Simulation summary

Task: estimate the PET-MAD-S 1.6 (machine-learned potential) result for the titanium hafnium niobium carbide Ti₂HfNbC₄ (P4mm).
Answer: C44 155.2 GPa, Poisson's ratio (Voigt–Reuss–Hill average) 0.201, polycrystalline longitudinal elastic wave velocity vl 7.884 km s⁻¹, aggregate shear-wave velocity VS 4.822 km s⁻¹ and Debye temperature ΘD from the average sound velocity 711.4 K

Q: What does PET-OMat-S (machine-learned potential) give for WRuAl2 (P4/mmm)?
A: The C44 is 96.99 GPa, the Poisson's ratio (Voigt–Reuss–Hill average) is 0.388, the polycrystalline longitudinal elastic wave velocity vl is 5.048 km s⁻¹, the aggregate shear-wave velocity VS is 2.158 km s⁻¹ and the Debye temperature ΘD from the average sound velocity is 296.2 K.

Q: What does DFT-PBEsol give for Ge₇STe₆ (R3̄m)?
A: The C44 is 67.05 GPa, the Poisson's ratio (Voigt–Reuss–Hill average) is 0.194, the polycrystalline longitudinal elastic wave velocity vl is 4.302 km s⁻¹, the aggregate shear-wave velocity VS is 2.651 km s⁻¹ and the Debye temperature ΘD from the average sound velocity is 299.1 K.

Task: estimate the PET-OMAD-S (machine-learned potential) result for the potassium cadmium bismuth chloride KCdBiCl₆ (P312).
Answer: C44 5.52 GPa, Poisson's ratio (Voigt–Reuss–Hill average) 0.339, polycrystalline longitudinal elastic wave velocity vl 2.477 km s⁻¹, aggregate shear-wave velocity VS 1.223 km s⁻¹ and Debye temperature ΘD from the average sound velocity 130.2 K